Calculated properties

Calculations on Mg3MoPd12 (space group P4/mmm) with r2SCAN yield a field gradient Vzz (Mo) of 1.37 ×10²¹ V/m², a field gradient's asymmetry (Mo) of 0.00, a quadrupole coupling size (Mo) of 0.727 MHz and a highest NQR line (Mo) of 0.218 MHz.